Simulation summary

Ti₂TaMo₅ (P4₂/mmc) by DFT-PBEsol => unit cell volume 247.7 Å³, number of atoms in the cell 16
Sc₂MgAu₄Ga (R3̄m) by DFT-r2SCAN => unit cell volume (hexagonal axes) 433.0 Å³, number of formula units Z 3
RbScO₂ (R3̄m) by DFT-r2SCAN => cell volume V (hexagonal axes, Z = 3) 175.7 Å³
Ge6SSe4Te (Cm) by PET-OMAD-S (machine-learned potential) => cell volume V 538.1 Å³, number of formula units Z 2, volume per atom 22.42 Å³
Cs3InBr4 (I4/mmm) by DFT (LDA) => unit cell volume (Z = 2) 632.5 Å³
Ag₆CSe (P6̄m2) by PET-MAD-S 1.6 (machine-learned potential) => unit-cell volume 142.9 Å³, number of formula units Z 1
Hf₃ZrO₈ (P1) by DFT-PBEsol => volume of the conventional unit cell 132.8 Å³, number of formula units Z 1
SrGaF₅ (I4/m) by DFT-r2SCAN => cell volume 1521 Å³, number of atoms in the cell 112, volume per atom 13.58 Å³
Cu3AuS2 (R32) by DFT-r2SCAN => unit-cell volume (hexagonal axes, Z = 3) 339.6 Å³, volume per atom 18.87 Å³
P₂TeO₈ (C2/m) by rVV10 (remark: doubtful: it relaxed to a cell whose proportions differ from the given one's by over 8%) => unit cell volume (22 atoms) 319.3 Å³
Li₂MnBr₄ (I4̄) by r²SCAN+U => cell volume V 398.7 Å³, number of atoms in the cell 14
Ac₂Si₂S₇ (Pc) by DFT-r2SCAN => unit cell volume (Z = 4) 1071 Å³
Ca3Hf2SnN6 (C2/m) by SevenNet-0 (machine-learned potential) => conventional cell volume 318.5 Å³, number of atoms in the cell 24, volume per atom 13.27 Å³
Rb₄Y₃SbS₈ (R3̄m) by r²SCAN+rVV10 => volume of the unit cell (hexagonal axes) 1297 Å³, number of formula units Z 3, volume per atom 27.02 Å³
hexagonal tripotassium antimonide by DFT (LDA) => cell volume 313.6 Å³, number of formula units Z 2
Swarts reagent (Ama2) by HSE06+D3 => cell volume (Z = 4) 259.7 Å³, volume per atom 16.23 Å³
zirconium cobalt trihydride (Cmcm) by MACE-MPA-0 (machine-learned potential) => volume of the conventional unit cell 157.0 Å³, number of atoms in the cell 20
CoPdGe2 (P21) by SevenNet-l3i5 (machine-learned potential) => cell volume (Z = 2) 116.1 Å³
ScRuSi (P6̄2m) by DFT (LDA) => unit cell volume (Z = 3) 132.3 Å³, volume per atom 14.70 Å³
Sn2Sb2Se5 (Cm) by DFT-PBE => cell volume V 527.0 Å³, number of atoms in the cell 18
AgBSe₂ (C2/c) by DFT-HSE06 => cell volume 307.1 Å³, number of atoms in the cell 16
FrCsBr₂Cl₂ (P1̄) by PET-MAD-S 1.6 (machine-learned potential) => volume of the unit cell (Z = 2) 495.9 Å³
La₃Ag₂NiGa₂Sn (Cm) by MACE-MPA-0 (machine-learned potential) => unit-cell volume 845.5 Å³, number of atoms in the cell 36
Sc₂Rh₄Cu₂B (I4/mmm) by DFT-r2SCAN => cell volume 244.7 Å³, number of formula units Z 2